{"formula": "intermetallic Hf4Mo4Re3Cu", "sg": "P3m1", "xc": "r²SCAN", "incompressibility [GPa]": 221}
{"formula": "Ca3Pd2P3", "sg": "Cmcm", "xc": "r²SCAN", "incompressibility [GPa]": 73}